Simulation summary

1. TlCuK2F6 (Fm-3m): r2SCAN meta-GGA unit cell volume (Z = 4) 639.1 Å³
2. Ti2TaSiC4 (P3m1): HSE06 hybrid DFT cell volume V (8 atoms) 100.7 Å³
3. LaBeO4B (P3): r2SCAN meta-GGA cell volume V (7 atoms) 75.88 Å³, volume per atom 10.84 Å³
4. Ag3Hg2In3Te8 (P-4): HSE06 hybrid DFT unit cell volume 551.6 Å³, number of formula units Z 1
5. Ag2BaSb2 (C2/m): r²SCAN+rVV10 volume of the conventional unit cell 269.4 Å³, number of formula units Z 2, volume per atom 26.94 Å³
6. Y10Ge6C (P-31m): r2SCAN meta-GGA volume of the unit cell (17 atoms) 405.1 Å³
7. YCo2NiB (P4/mmm): DFT (PBEsol) volume of the conventional unit cell (Z = 1) 60.02 Å³
8. CGe13Si2 (P3m1): DFT (PBEsol) conventional cell volume 339.0 Å³, number of atoms in the cell 16
9. B2 AlCo (Pm-3m): MS2 unit cell volume 22.41 Å³, number of formula units Z 1, volume per atom 11.21 Å³
10. CdTe: r²SCAN+rVV10 unit cell volume (8 atoms) 276.9 Å³
11. ZnHg2MgTe4 (R3m): optB88-vdW cell volume V (hexagonal axes) 817.0 Å³, number of atoms in the cell 24
12. Cu4KRbCl4I2 (Pm): DFT (PBEsol) cell volume 306.2 Å³, number of formula units Z 1, volume per atom 25.52 Å³